crystal & space group & method & result \\
\hline
ZnCd3O2S2 & C2 & r2SCAN+D3(BJ) & unit-cell volume 297.3 Å³; number of formula units Z 2 \\
SrCo2O3 & Cmmm & GGA-PBEsol & conventional cell volume 151.7 Å³; number of formula units Z 2 \\
PbCu2O3 & Pmmn & r²SCAN & unit-cell volume 174.3 Å³; number of atoms in the cell 12 \\
MgIrZn2 & I-4m2 & PET-MAD-S 1.6 (machine-learned potential) & unit cell volume 114.9 Å³; number of atoms in the cell 8 \\
Ca2Ni3Rh & R-3m & r2SCAN+rVV10 & unit cell volume (hexagonal axes, Z = 3) 277.7 Å³ \\
Al5Ga3Ge4O20 & P1 & MACE-MPA-0 (machine-learned potential) & conventional cell volume 388.6 Å³; number of atoms in the cell 32; volume per atom 12.15 Å³ \\
SnCl3 & P-31m & vdW-DF-C09 & unit cell volume (8 atoms) 213.1 Å³ \\
HfMo2Nb2N5 & I4mm & GGA-PBEsol & unit cell volume 209.9 Å³; number of formula units Z 2 \\
Fe3Co3Mg2C2 & P4mm & GGA-PBEsol & volume of the conventional unit cell (10 atoms) 105.8 Å³ \\
V4Rh5 & I4/mmm & r²SCAN & cell volume 245.3 Å³; number of atoms in the cell 18 \\
Zn5Ag & P4/mmm & GGA-PBEsol & cell volume V 86.88 Å³; number of formula units Z 1 \\
KMn2AsTe & I4mm & r²SCAN & unit cell volume (Z = 2) 266.9 Å³; volume per atom 26.69 Å³ \\
Cd3Te2Se & Cm & HSE & volume of the unit cell (Z = 4) 795.5 Å³; volume per atom 33.14 Å³ \\
CaCu2Zn2 & I4/mmm & PET-MAD-S 1.6 (machine-learned potential) & unit cell volume 172.6 Å³; number of atoms in the cell 10; volume per atom 17.26 Å³ \\
TiNi4Al5 & P4/mmm & SevenNet-0 (machine-learned potential) & unit-cell volume (Z = 1) 128.7 Å³ \\
LiRh6Si4 & P-6m2 & r²SCAN & cell volume V 153.6 Å³; number of formula units Z 1 \\
TaReSi & Ima2 & r²SCAN & volume of the conventional unit cell 535.7 Å³; number of formula units Z 12 \\
MgGe3O7 & C2 & r²SCAN & cell volume V 244.2 Å³; number of formula units Z 2 \\
Zr3NbC4 & C2/m & r²SCAN & cell volume 200.8 Å³; number of formula units Z 2 \\
MgTi3B & Pm-3m & r²SCAN & conventional cell volume 82.65 Å³; number of formula units Z 1 \\
NpO2F2 & R-3m & rVV10 & unit cell volume (hexagonal axes) 231.0 Å³; number of atoms in the cell 15; volume per atom 15.40 Å³ \\
mercury telluride & F-43m & GGA-PBE & cell volume (8 atoms) 296.1 Å³; volume per atom 37.01 Å³ \\
copper antimony diselenide & R3m & optB88-vdW & cell volume V (hexagonal axes, Z = 3) 324.3 Å³ \\
SrPbF4 & P4/mmm & r2SCAN+rVV10 & volume of the unit cell 99.00 Å³; number of atoms in the cell 6 \\
Sc2NiSi & P21/m & r²SCAN & unit cell volume (8 atoms) 139.9 Å³ \\
ZrNbZn6 & Amm2 & GGA-PBEsol & cell volume V (Z = 6) 733.6 Å³ \\
RhGe3AsP2 & Cm & r²SCAN & cell volume V 258.4 Å³; number of formula units Z 2 \\
Cs6V2O7 & P21/c & PBE+U & conventional cell volume 749.7 Å³; number of formula units Z 2 \\
Sr2NiPtAl4 & Amm2 & r²SCAN & unit cell volume 345.9 Å³; number of formula units Z 2 \\
calcium fluoride phosphate & P63/m & r2SCAN0 & unit-cell volume (Z = 2) 515.8 Å³; volume per atom 12.28 Å³ \\
K2NaBP2 & Immm & r²SCAN & unit cell volume 331.8 Å³; number of formula units Z 2 \\
TlAgMnSnCl6 & R3 & GGA-PBEsol & conventional cell volume (hexagonal axes) 770.8 Å³; number of formula units Z 3 \\